DFT results

WMo2Fe (space group Cmmm) was studied in DFT-r2SCAN, where its nearest neighbours (Mo–Fe) equals 2.61 Å and its nearest neighbours (W–W) equals 2.68 Å.